Compound, Symmetry, System, Functional, Result
intermetallic SrTaPt, #129, -, MS0, density of states within about 0.2 eV of the Fermi level 0.756 states/eV per atom
LaPtAsO, #129, -, vdW-DF-C09, theoretical band gap 0.00 eV
intermetallic Pd12Pt3Zn, #123, -, r²SCAN, states at Fermi level with spin-orbit coupling 1.42 per eV per atom
intermetallic Ta3Ga2, #127, (201) surface plane, r²SCAN, work function 4.64 eV
yttrium iron silicide (YFe4Si2), #58, -, "r2SCAN+DMFT at 600 K with a fixed double counting, paramagnetic", paramagnet's gap by DMFT 0.0 eV; largest instantaneous local moment along one axis by DMFT 2.06 μB; paramagnet's largest lasting local moment along one axis by DMFT 1.17 μB
intermetallic Mg2PdAg, #123, -, r²SCAN, mean interband ε2 from 800 to 2500 nm 15
intermetallic Ti2AuAl, #123, -, r²SCAN, theoretical band gap with spin-orbit coupling 0.00 eV
MnTiF6, P-1, -, HSE, energy of formation -3.39 eV per atom